Sc₄Mo₂Zn₃C₃ (C2/c) by r2SCAN → resistivity times mean free path along worst axis 31.3 ×10⁻¹⁶ Ω m²
TiNbPd₄ (Pmmm) by r2SCAN → resistivity times mean free path along worst axis 21.7 ×10⁻¹⁶ Ω m²
Ba₂Mg₁₂Pt₇ (P6̄) by r2SCAN → resistivity times mean free path along worst axis 33.7 ×10⁻¹⁶ Ω m²
CeYbS3 (Cmcm) by r2SCAN → resistivity times mean free path along worst axis 246 ×10⁻¹⁶ Ω m²
C36 ZrFe₂ by r2SCAN → resistivity times mean free path along worst axis 19.5 ×10⁻¹⁶ Ω m², spin polarisation of current 27 %
Zr₁₂AuIn₃ (P4/mmm) by r2SCAN → resistivity times mean free path along worst axis 19.5 ×10⁻¹⁶ Ω m²
ScTiCu₄ZnAl (P4/mmm) by r2SCAN → resistivity times mean free path along worst axis 14.6 ×10⁻¹⁶ Ω m²
BaCo₂GeAs (I4mm) by r2SCAN → resistivity times mean free path along worst axis 76.5 ×10⁻¹⁶ Ω m²
Ca₃La₃Ge₄ (Amm2) by r2SCAN → resistivity times mean free path along worst axis 141 ×10⁻¹⁶ Ω m²
LaPtAl6 (P4/mmm) by r2SCAN → resistivity times mean free path along worst axis 27.7 ×10⁻¹⁶ Ω m²
Mg3RhGa2 (Immm) by r2SCAN → resistivity times mean free path along worst axis 14.3 ×10⁻¹⁶ Ω m²
Ta₂NbRh (P4₂/mmc) by r2SCAN → resistivity times mean free path along worst axis 18.5 ×10⁻¹⁶ Ω m²
WRuB (Pnma) by r2SCAN → resistivity times mean free path along worst axis 28.6 ×10⁻¹⁶ Ω m²
Ba₅Si₆ (Cmmm) by r2SCAN → resistivity times mean free path along worst axis 124 ×10⁻¹⁶ Ω m²
ErPdGa (Pnma) by r2SCAN → resistivity times mean free path along worst axis 24.0 ×10⁻¹⁶ Ω m²
AlRh₂O₆ (P4₂/mnm) by r2SCAN → resistivity times mean free path along worst axis 49.5 ×10⁻¹⁶ Ω m²
V₄W (R3̄m) by r2SCAN → resistivity times mean free path along worst axis 9.53 ×10⁻¹⁶ Ω m²
La2NiRh4P3 (P-4m2) by r2SCAN → resistivity times mean free path along worst axis 37.3 ×10⁻¹⁶ Ω m², spin polarisation of current 26 %
LaSnGe (Cmcm) by r2SCAN → resistivity times mean free path along worst axis 35.7 ×10⁻¹⁶ Ω m²
Sc₂HfIr₃ (Cmmm) by r2SCAN → resistivity times mean free path along worst axis 43.9 ×10⁻¹⁶ Ω m²
La₂PtAu₃Ge₄ (P4̄m2) by r2SCAN → resistivity times mean free path along worst axis 26.9 ×10⁻¹⁶ Ω m²
HfTiNbPd (P4mm) by r2SCAN → resistivity times mean free path along worst axis 15.8 ×10⁻¹⁶ Ω m²
Ni₄PdAl₅ (P4/mmm) by r2SCAN → resistivity times mean free path along worst axis 9.73 ×10⁻¹⁶ Ω m²
VCr₂Pd₉ (P4/mmm) by r2SCAN → resistivity times mean free path along worst axis 24.1 ×10⁻¹⁶ Ω m², spin polarisation of current 6 %
Sr₂Ag₂Zn (C2/m) by r2SCAN → resistivity times mean free path along worst axis 31.9 ×10⁻¹⁶ Ω m²
Ag₂Zn₃Al₇ (P2/m) by r2SCAN → resistivity times mean free path along worst axis 12.7 ×10⁻¹⁶ Ω m²
Sc₅Mg₂RuIr₂ (P4/mbm) by r2SCAN → resistivity times mean free path along worst axis 29.0 ×10⁻¹⁶ Ω m²
EuNiIn₂ (Cmcm) by r2SCAN → resistivity times mean free path along worst axis 18.7 ×10⁻¹⁶ Ω m², spin polarisation of current -19 %
Ca₂Zn₅Si₃ (P4̄m2) by r2SCAN → resistivity times mean free path along worst axis 51.7 ×10⁻¹⁶ Ω m²
ordered CuTe₀.₅S₀.₅ (P4̄m2) by r2SCAN → resistivity times mean free path along worst axis 24.6 ×10⁻¹⁶ Ω m²
Pd₂TaIn (P4/mmm) by r2SCAN → resistivity times mean free path along worst axis 11.1 ×10⁻¹⁶ Ω m²
Hf4RuCu (P4/mmm) by r2SCAN → resistivity times mean free path along worst axis 30.5 ×10⁻¹⁶ Ω m²